DFT results

C_N at the Al0.25Ga0.75N/GaN(0001) interface, incorporated dose: 2.85x10^14 at/cm2 by r²SCAN → segregation energy from bulk GaN -0.01 eV, segregation energy from bulk Al0.25Ga0.75N -0.35 eV, energy of partitioning from GaN into Al0.25Ga0.75N 0.35 eV
Ti5Si3(0001)/Si0.5Ge0.5(111) interface with B substituted for Ge or Si, incorporated dose: 1.88x10^14 at/cm2 by r²SCAN (remark: another sort of site lies lower; the contact is strongly strained; the reference site may not be converged; an idealized interface; this method failed its lab check) → segregation energy from bulk Si0.5Ge0.5 -1.33 eV, segregation energy from bulk Ti5Si3 -2.19 eV, energy of partitioning from Si0.5Ge0.5 into Ti5Si3 0.86 eV
Al_Si substitutional defect at the Si(111)-SiO2 interface, abrupt-interface model, incorporated dose: 1.95x10^14 at/cm2 by HSE06 (remark: a nearly equal site gives another shift; this method puts another site lower; a lone dopant may differ; an idealized interface; this method failed its lab check) → interfacial segregation energy (Si bulk reference) -0.64 eV
Sn in place of Si at the interface of C49-TiSi2(021) on Si(110), 1.19×10¹⁴ per cm² by HSE06 (remark: the contact is strongly strained; an idealized interface; the same calculation in r2SCAN failed its lab check) → interfacial segregation energy (Si bulk reference) -0.64 eV, E_seg (bulk C49-TiSi2 → interface) -1.12 eV, E_seg(from bulk Si) − E_seg(from bulk C49-TiSi2) 0.48 eV